We ran r²SCAN+rVV10 on MnCo3Se4 in Pmn2_1, orthorhombic and found that its net moment is 2.0 μB/formula unit.
We ran DFT (r2SCAN) on Cu4CaSr in Immm, orthorhombic and found that its magnetic moment is 0.00 μB per formula unit.
We ran r²SCANh on TaW8Sb15O48 in P1 and found that its magnetic moment per formula unit is 0.00 μB.
We ran DFT (r2SCAN) on Al17Si2P17 in R3m and found that its total magnetic moment per formula unit is 0.00 μB.
We ran DFT (r2SCAN) on Co3CuCs2F12 in R-3m, rhombohedral (remark: another spin order may be lower) and found that its magnetic moment is 12.01 μB per formula unit.
We ran hybrid DFT (HSE06) on Zr3Pb4GeO12 in R3m, rhombohedral and found that its total spin moment is 0.00 μB per formula unit.
We ran hybrid DFT (HSE06) on ZnRb4SbCl3 in Pmn2_1, orthorhombic and found that its net moment is 0.00 μB/formula unit.
We ran DFT (r2SCAN) on Pd4LaBa3 in P2_1/m, monoclinic and found that its total spin moment is 0.00 μB/formula unit.
When MnAg2GeO5 in P4/nmm, tetragonal is calculated with DFT (r2SCAN) (remark: another spin order may be lower), the magnetic moment is 3.00 μB/formula unit.
We ran DFT (r2SCAN) on Ir7Tc in Fm-3m, cubic and found that its M_tot per f.u. is 0.00 Bohr magnetons.
We ran r²SCAN0 on jarandolite (CaB3O7H3) and found that its magnetic moment is 0.00 μB/formula unit.
We ran DFT (r2SCAN) on VNbC2 in R-3m, rhombohedral (remark: the magnetic order is undecided) and found that its magnetic moment per formula unit is 0.00 μB.
When AlK2BrCl4 in Pbcm, orthorhombic is calculated with r²SCAN+rVV10, the magnetic moment per formula unit is 0.00 μB.
We ran r²SCANh on Th2SbON in I-4m2 and found that its total spin moment is 0.00 μB/formula unit.
When InAsF6 in R-3 is calculated with DFT (r2SCAN), the total spin moment per formula unit is 0.00 μB.
We ran DFT (r2SCAN) on AlInMgO4 in P2/m, monoclinic and found that its magnetic moment per formula unit is 0.00 μB.
When Cr5MgTe8 in F-43m, cubic is calculated with optB88-vdW (remark: another spin order may be lower), the total spin moment per formula unit is 16.01 μB.
When Cr2GaNaO8 in C2/m, monoclinic is calculated with DFT (r2SCAN), the net magnetic moment is 0.00 μB/formula unit.
When Sr2CsCl5 in Imm2, orthorhombic is calculated with r²SCAN+rVV10, the total magnetic moment is 0.00 μB per formula unit.
When ThGeTe in I4/mmm, tetragonal is calculated with r²SCAN+rVV10, the net magnetic moment is 0.00 μB per formula unit.
When RuErSr2O6 in P2_1/c, monoclinic is calculated with DFT (PBE) (remark: 4f moments left out), the total magnetization is 0.00 μB per formula unit.
When NaLiMn4S8 in F-43m is calculated with DFT (r2SCAN) (remark: another spin order may be lower), the magnetic moment is 13.69 μB/formula unit.
When cerium(III) vanadium(III) oxide (CeVO3) in P2_1/c, monoclinic is calculated with r²SCAN+U, the total magnetic moment per formula unit is 1.0 μB.
We ran DFT (PBE) on Rb4OBr2 in I4/mmm, tetragonal and found that its total magnetization is 0.00 μB per formula unit.
When Pb2SnO6 in C2/m is calculated with DFT (r2SCAN), the total magnetic moment is 0.00 μB per formula unit.
We ran rev-vdW-DF2 on PtCs5Te in R3m, rhombohedral and found that its total magnetization is 0.00 μB per formula unit.
We ran DFT (r2SCAN) on Ag2Co in Fm-3m, cubic (remark: another spin order may be lower) and found that its net moment per formula unit is 2.07 μB.
When Mn2RaAs2 in I4/mmm, tetragonal is calculated with DFT (r2SCAN), the magnetic moment is 0.00 μB per formula unit.
When manganese phosphide (MnP) in Pnma, orthorhombic is calculated with DFT-LDA (remark: other calculations of this phase find no net moment), the total magnetic moment per formula unit is 1.2 μB.
When HfScCuGe2Se6 in Pmn2_1, orthorhombic is calculated with r²SCAN+D4, the net magnetic moment is 0.00 μB/formula unit.
We ran r²SCANh on Ti3ZrCs2O9 in P6_3/m, hexagonal and found that its total spin moment is 0.00 μB/formula unit.
When Cu3MoAsSe3 in Pma2 is calculated with DFT (r2SCAN), the M_tot per f.u. is 0.00 Bohr magnetons.